DFT results

According to PBEsol+DMFT, Rh2 Ta1 W3 (Cmmm, no. 65) has a Sommerfeld coefficient γ of 7.956 mJ/(mol K²).
According to PBEsol+DMFT, a (110)-oriented Al3 Ni2 Ru3 Ti2 surface (P4mm, no. 99) (t_film = 4.3 Å) has a Sommerfeld coefficient γ of 21.14 mJ/(mol K²).
At the PBEsol+DMFT level, VSnS3Se (Pm) shows a Sommerfeld coefficient γ of 25.728 mJ/(mol K²).
At the PBEsol+DMFT level, Ti3W5 (Im-3m) shows a Sommerfeld coefficient γ of 29.032 mJ/(mol K²).
At the PBEsol+DMFT level, Co1 Cr1 Si1 Ti1 (F-43m, no. 216) (fixed CrMnCoSi cell) shows a Sommerfeld coefficient γ of 31.048 mJ/(mol K²).
According to PBEsol+DMFT, La1 Mg1 Ni2 P2 (P-3m1, no. 164) has a Sommerfeld coefficient γ of 8.322 mJ/(mol K²).
According to PBEsol+DMFT, Au1 In2 Ni2 Sn1 (Cmmm, no. 65) has a Sommerfeld coefficient γ of 7.794 mJ/(mol K²).
At the PBEsol+DMFT level, Mo3 Ta4 (P6/mmm, no. 191) shows a Sommerfeld coefficient γ of 17.220 mJ/(mol K²).
At the PBEsol+DMFT level, Ba2 Li1 Ni1 (R3m, no. 160) shows a Sommerfeld coefficient γ of 17.964 mJ/(mol K²).
At the PBEsol+DMFT level, Al3 Co2 Ni3 (Pm, no. 6) shows a Sommerfeld coefficient γ of 34.248 mJ/(mol K²).
At the PBEsol+DMFT level, hcp Co shows a Sommerfeld coefficient γ of 12.68 mJ/(mol K²). In the lab, it shows a Sommerfeld coefficient of 4.73 mJ/(mol K²) (low-temperature specific heat).
At the PBEsol+DMFT level, Co1 Sn2 (I4/mcm, no. 140) shows a Sommerfeld coefficient γ of 4.728 mJ/(mol K²).
According to PBEsol+DMFT, β-MoGe2 has a Sommerfeld coefficient γ of 1.335 mJ/(mol K²).
According to PBEsol+DMFT, ZrTi2N3 (I4/mmm) has a Sommerfeld coefficient γ of 6.582 mJ/(mol K²).
According to PBEsol+DMFT, In1 Ti1 Zn1 (P63/mmc, no. 194) has a Sommerfeld coefficient γ of 4.389 mJ/(mol K²).
According to PBEsol+DMFT, Co1 Mo1 Nb2 (P4/mmm, no. 123) has a Sommerfeld coefficient γ of 12.548 mJ/(mol K²).
At the PBEsol+DMFT level, In2 Rh1 (Fm-3m, no. 225) shows a Sommerfeld coefficient γ of 3.738 mJ/(mol K²).
At the PBEsol+DMFT level, N3 Sc1 V2 (Immm, no. 71) (fixed ScTi2N3 cell) shows a Sommerfeld coefficient γ of 18.084 mJ/(mol K²).
At the PBEsol+DMFT level, Ca2 O5 Ti2 (P4/mmm, no. 123) shows a Sommerfeld coefficient γ of 8.955 mJ/(mol K²).
According to PBEsol+DMFT, C1 Hf1 Ti2 (Cmmm, no. 65) has a Sommerfeld coefficient γ of 8.412 mJ/(mol K²).
According to PBEsol+DMFT, Cu3 O5 Sr2 (Cmmm, no. 65) has a Sommerfeld coefficient γ of 10.65 mJ/(mol K²).
According to PBEsol+DMFT, ordered Ti0.25Zr0.75Co (Pmmm, no. 47) has a Sommerfeld coefficient γ of 7.834 mJ/(mol K²).
According to PBEsol+DMFT, Ni6 Rh1 W1 (I4/mmm, no. 139) has a Sommerfeld coefficient γ of 40.952 mJ/(mol K²).
According to PBEsol+DMFT, a film, in (10-10) orientation, of Co1 Ge1 Sc1 (~11 Å thick, indexed on the ordered crystal's axes, outermost Sc replaced by Hf) has a Sommerfeld coefficient γ of 6.222 mJ/(mol K²).